First-principles data

cesium iodate (R3m) was studied in r2SCAN+rVV10 (remark: with a line 85% as strong at 165 cm⁻¹), where its position of the strongest Raman peak between 120 and 400 cm⁻¹ equals 300 cm-1.

CaGa2Br5Cl (Pnma) (window: 120 400) was studied in r2SCAN+rVV10, where its position of the strongest Raman peak between 120 and 400 cm⁻¹ equals 186 cm-1, its dS/dΩ of the strongest Raman line within 120–400 cm⁻¹ equals 293.7 10⁻⁹ per cm and steradian, its total Raman scattering efficiency in the 120–400 cm⁻¹ range (excluding LO modes) equals 808.8 10⁻⁹ per cm and steradian, its Raman area ratio A<sub>peak</sub>/A<sub>total</sub> (strongest peak within 120–400 cm⁻¹ over full spectrum) equals 23 % and its maximum zone-center phonon frequency without the nonanalytic correction equals 344 cm-1.